Computed values

formula  space group  method  result
antiperovskite Sc3InB  Pm-3m  PET-OMAD-S (machine-learned potential)  lowest optical phonon frequency at Γ (imaginary shown as negative) 108.3 cm-1; directionally averaged linear coefficient of thermal expansion (CTE) at 300 K 6.368 10⁻⁶/K; Gruneisen gamma at 300 K 0.767; isobaric heat capacity C$_{p}$ at T = 300 K 112.70 J/(mol K); S(298.15 K) 157.60 J/(mol K)
ordered Ti$_{0.5}$Hf$_{0.5}$C  P4/mmm  DFT-PBEsol  lowest optical phonon frequency at Γ (imaginary shown as negative) 227.2 cm-1; directionally averaged linear coefficient of thermal expansion (CTE) at 300 K 5.950 10⁻⁶/K; linear thermal expansivity normal to the c-axis at 300 K 5.970 10⁻⁶/K; α$_{c}$ at 300 K 5.909 10⁻⁶/K; Gruneisen gamma at 300 K 1.672; isobaric heat capacity C$_{p}$ at T = 300 K 36.88 J/(mol K)